First-principles data

With PET-OMat-S (machine-learned potential), we obtain for AgAl5 [P-3m1] a volume of the unit cell (6 atoms) of 99.64 Å³.